{"formula": "monoclinic Cs3Rb2I5", "sg": "C2/m", "xc": "r2SCAN shifted to the HSE06 gap + SOC", "zero-frequency electronic refractive index": 1.70, "electronic part of the relative permittivity (ε_el)": 2.89, "refractive index at 589 nm": 1.74, "optical anisotropy Δn in the long-wavelength limit": 0.001, "double refraction for 589 nm light": 0.002, "Abbe coefficient": 26}
{"formula": "K3Pm2BiSe6", "sg": "C2/m", "xc": "r2SCAN+rVV10 shifted to the HSE06 gap", "zero-frequency electronic refractive index": 2.47, "electronic part of the relative permittivity (ε_el)": 6.11, "refractive index at 589 nm": 2.67, "optical anisotropy Δn in the long-wavelength limit": 0.179, "double refraction for 589 nm light": 0.251, "Abbe coefficient": 9.1}
{"formula": "TlNi(CO3)2", "sg": "R-3", "xc": "r2SCAN+U shifted to the HSE06 gap", "zero-frequency electronic refractive index": 2.42, "electronic part of the relative permittivity (ε_el)": 5.86, "refractive index at 589 nm": 2.20, "optical anisotropy Δn in the long-wavelength limit": 0.838, "double refraction for 589 nm light": 0.349, "direct absorption edge (α = 1 μm⁻¹) [eV]": 1.11}
{"formula": "Cs4RbK3F8", "sg": "R-3m", "xc": "r2SCAN shifted to the HSE06 gap", "zero-frequency electronic refractive index": 1.48, "electronic part of the relative permittivity (ε_el)": 2.19, "refractive index at 589 nm": 1.49, "optical anisotropy Δn in the long-wavelength limit": 0.005, "double refraction for 589 nm light": 0.005, "Abbe coefficient": 82}
{"formula": "trigonal Li2PuI6", "sg": "P-31m", "xc": "r2SCAN+rVV10 shifted to the HSE06 gap", "zero-frequency electronic refractive index": 2.28, "electronic part of the relative permittivity (ε_el)": 5.22, "refractive index at 589 nm": 2.08, "optical anisotropy Δn in the long-wavelength limit": 0.135, "double refraction for 589 nm light": 0.264, "direct absorption edge (α = 1 μm⁻¹) [eV]": 1.45}
{"formula": "Na6BaI8", "sg": "Fm-3m", "xc": "r2SCAN shifted to the HSE06 gap + SOC", "zero-frequency electronic refractive index": 1.87, "electronic part of the relative permittivity (ε_el)": 3.50, "refractive index at 589 nm": 1.93, "Abbe coefficient": 23, "direct absorption edge (α = 1 μm⁻¹) [eV]": 4.36, "computed excess of the optical onset over the energy gap [eV]": 0.04}
{"formula": "orthorhombic Rb5SbS4Br2", "sg": "Amm2", "xc": "r2SCAN+rVV10 shifted to the HSE06 gap", "zero-frequency electronic refractive index": 1.78, "electronic part of the relative permittivity (ε_el)": 3.17, "refractive index at 589 nm": 1.83, "optical anisotropy Δn in the long-wavelength limit": 0.013, "double refraction for 589 nm light": 0.012, "Abbe coefficient": 20}
{"formula": "orthorhombic Y2WO6 (yttrium oxytungstate)", "sg": "P2_12_12_1", "xc": "r2SCAN shifted to the HSE06 gap", "zero-frequency electronic refractive index": 2.06, "electronic part of the relative permittivity (ε_el)": 4.25, "refractive index at 589 nm": 2.11, "optical anisotropy Δn in the long-wavelength limit": 0.008, "double refraction for 589 nm light": 0.009, "Abbe coefficient": 31}
{"formula": "triclinic C7H5BrClNO2", "sg": "P1", "xc": "r2SCAN+rVV10 shifted to the HSE06 gap", "zero-frequency electronic refractive index": 1.77, "electronic part of the relative permittivity (ε_el)": 3.15, "refractive index at 589 nm": 1.82, "optical anisotropy Δn in the long-wavelength limit": 0.324, "double refraction for 589 nm light": 0.359, "Abbe coefficient": 24}
{"formula": "RbClO2", "sg": "Cmcm", "xc": "r2SCAN shifted to the HSE06 gap", "zero-frequency electronic refractive index": 1.61, "electronic part of the relative permittivity (ε_el)": 2.60, "refractive index at 589 nm": 1.63, "optical anisotropy Δn in the long-wavelength limit": 0.278, "double refraction for 589 nm light": 0.293, "Abbe coefficient": 51}
{"formula": "monoclinic MnPaP2N6", "sg": "C2/c", "xc": "r2SCAN shifted to the HSE06 gap", "zero-frequency electronic refractive index": 2.54, "electronic part of the relative permittivity (ε_el)": 6.47, "refractive index at 589 nm": 2.72, "optical anisotropy Δn in the long-wavelength limit": 0.310, "double refraction for 589 nm light": 0.349, "direct absorption edge (α = 1 μm⁻¹) [eV]": 2.35}
{"formula": "C7H10B2O5", "sg": "P-1", "xc": "r2SCAN+rVV10 shifted to the HSE06 gap", "zero-frequency electronic refractive index": 1.69, "electronic part of the relative permittivity (ε_el)": 2.85, "refractive index at 589 nm": 1.73, "optical anisotropy Δn in the long-wavelength limit": 0.303, "double refraction for 589 nm light": 0.341, "Abbe coefficient": 25}